Zr₂AlB₆ [#166]
functional: DFT (LDA)
cell volume V (hexagonal axes, 27 atoms): 255.0 Å³

MnS (manganese sulfide) [#164]
functional: r2SCAN+rVV10
cell volume V: 80.12 Å³
number of atoms in the cell: 4
volume per atom: 20.03 Å³

D022 hafnium trialuminide [#139]
functional: OFR2
cell volume V: 134.7 Å³
number of atoms in the cell: 8

LaHTeSe [Pm]
functional: DFT-PBEsol
cell volume V: 209.3 Å³
number of atoms in the cell: 8

LaSF (lanthanum fluorosulfide) [#194]
functional: DFT (r2SCAN)
cell volume V: 117.8 Å³
number of formula units Z: 2
volume per atom: 19.63 Å³

cubic tantalum carbide
functional: DFT-PBE
cell volume V (8 atoms): 88.68 Å³

LaAg₃Au [#44]
functional: mBEEF
cell volume V: 217.5 Å³
number of atoms in the cell: 10

Rb₂Mg₃GeP₄ [#21]
functional: DFT-PBEsol
cell volume V: 500.5 Å³
number of atoms in the cell: 20
volume per atom: 25.02 Å³

NbPdSi [#189]
functional: PET-OMat-S (machine-learned potential)
cell volume V: 138.8 Å³
number of atoms in the cell: 9

Sc₂InY₂N₅ [#12]
functional: hybrid DFT (HSE06)
cell volume V: 257.3 Å³
number of formula units Z: 2

FeCo₇ [#225]
functional: DFT (r2SCAN)
cell volume V: 350.7 Å³
number of formula units Z: 4

Fe₂PtNiB₂ [#42]
functional: DFT-PBE
cell volume V: 239.8 Å³
number of atoms in the cell: 24
volume per atom: 9.990 Å³